Simulation summary

We ran r²SCAN on tetragonal BaAu2SnGe [P4/nmm] and found that its energy above the convex hull is 7 meV atom⁻¹, its cohesive energy of the solid is 3.78 eV/atom, its DOS at EF is 0.45 per eV per atom, its Sommerfeld parameter γ from the bare DOS at EF is 5.25 mJ/(mol K²), its ρ is 9.76 g/cm³ and its ΔHf (incl. SOC) is -0.592 eV/atom.
When orthorhombic Ta3NbW4 [Pmmm] is calculated with r²SCAN, the energy above the convex hull is 19 meV atom⁻¹, the cohesive energy of the solid is 7.85 eV/atom, the DOS at EF is 0.78 per eV per atom, the Sommerfeld parameter γ from the bare DOS at EF is 14.72 mJ/(mol K²), the ρ is 16.93 g/cm³ and the ΔHf (incl. SOC) is -0.076 eV/atom.
When HfFeNi4 [F-43m] is calculated with r²SCAN, the energy above the convex hull is 86 meV atom⁻¹, the cohesive energy of the solid is 5.22 eV/atom, the DOS at EF is 0.42 per eV per atom, the Sommerfeld parameter γ from the bare DOS at EF is 5.94 mJ/(mol K²), the ρ is 10.48 g/cm³ and the ΔHf (incl. SOC) is -0.284 eV/atom.
We ran r2SCAN+rVV10 on 1T-VSeS [P3m1] and found that its energy above the convex hull is 40 meV atom⁻¹, its cohesive energy of the solid is 4.52 eV/atom, its DOS at EF is 0.31 per eV per atom, its Sommerfeld parameter γ from the bare DOS at EF is 2.22 mJ/(mol K²) and its ρ is 4.70 g/cm³.
We ran r²SCAN on tetragonal Y5Si3 [I4/mcm] and found that its energy above the convex hull is 73 meV atom⁻¹, its cohesive energy of the solid is 5.04 eV/atom, its DOS at EF is 0.64 per eV per atom, its Sommerfeld parameter γ from the bare DOS at EF is 12.00 mJ/(mol K²) and its ρ is 4.52 g/cm³. In experiments on Y5Si3 (P63/mcm), the Sommerfeld coefficient is 22.16 mJ/(mol K²) (low-temperature specific heat) and the density is 4.56 g/cm³ (X-ray).
We ran r²SCAN on orthorhombic Cu4HgF12 [Immm] and found that its energy above the convex hull is 3 meV atom⁻¹, its cohesive energy of the solid is 3.28 eV/atom, its DOS at EF is 0.09 per eV per atom, its Sommerfeld parameter γ from the bare DOS at EF is 3.7 mJ/(mol K²), its ρ is 5.18 g/cm³ and its ΔHf (incl. SOC) is -1.709 eV/atom.
We ran r²SCAN on orthorhombic Nb2P [Pnma] and found that its energy above the convex hull is 56 meV atom⁻¹, its cohesive energy of the solid is 6.29 eV/atom, its DOS at EF is 0.52 per eV per atom, its Sommerfeld parameter γ from the bare DOS at EF is 3.63 mJ/(mol K²) and its ρ is 7.57 g/cm³.
When monoclinic V6O11F [C2] is calculated with r2SCAN+U, the energy above the convex hull is 6 meV atom⁻¹, the DOS at EF is 0.21 per eV per atom, the Sommerfeld parameter γ from the bare DOS at EF is 8.8 mJ/(mol K²) and the ρ is 4.62 g/cm³.